Sc2YSb in #63 / r²SCAN+rVV10 / E above hull: 87 meV atom⁻¹ / cohesion energy: 4.58 eV per atom / DOS at E_F: 0.85 per eV per atom / unrenormalized Sommerfeld coefficient γ_0: 8.04 mJ/(mol K²) / ρ: 4.82 g/cc / formation enthalpy with spin-orbit coupling: -0.685 eV per atom